Simulation summary

r2SCAN+rVV10 gives AlY₃C₃ (space group Pmma) a net moment of 0.00 μB per formula unit.

r2SCAN+U gives manganese chromate (MnCrO₄) (space group C2/m) a net magnetic moment of 0.00 μB/formula unit.

HSE predicts that LaCoGe3 (space group I4mm) has a magnetic moment of 0.00 μB per formula unit.

r²SCAN gives Al₄La (space group I4/mmm) a net moment of 0.00 μB per formula unit.

r2SCAN+rVV10 predicts that AuPb₁₅K₈Cs₈Cl₄₈ (space group P1) (remark: the magnetic order is undecided) has a net moment of 1.00 μB per formula unit.

r²SCAN predicts that Li₂GeIrO₆ (space group R3) (remark: the magnetic order is undecided) has a net moment of 0.00 μB/formula unit.

r2SCAN+rVV10 predicts that Ba₂GeTe₄ (space group P2₁/m) has a magnetic moment of 0.00 μB/formula unit.

r2SCAN+rVV10 gives CsCl-type CoSi (space group Pm-3m) a net magnetic moment of 0.92 μB per formula unit.

HSE gives aluminum tantalate (AlTaO₄) (space group I4₁md) a net magnetic moment of 0.00 μB/formula unit.

r2SCAN+rVV10 gives Ga₁₉CsGe₁₇Te₁₈ (space group R3m) a net moment of 0.00 μB/formula unit.

r2SCAN+rVV10 predicts that CrSiSe₃ (space group R-3) has a net magnetic moment of 0.00 μB per formula unit.

r²SCAN predicts that Be₂Co₄CaB₂ (space group P-4) has a magnetic moment per formula unit of 0.00 μB.

r2SCAN+rVV10 predicts that Y2WO6 (space group P2/c) has a magnetic moment of 0.00 μB/formula unit.

GGA-PBEsol gives MnSbS₂Br (space group C2/m) (remark: other calculations of this phase find no net moment) a magnetic moment of 5.0 μB per formula unit.

r²SCAN gives TiZr₂N (space group P6₃/mmc) (remark: the magnetic order is undecided) a magnetic moment per formula unit of 0.00 μB.

r²SCAN predicts that MnRbCsO₃ (space group Cmce) (remark: another spin order may be lower) has a magnetic moment per formula unit of 3.0 μB.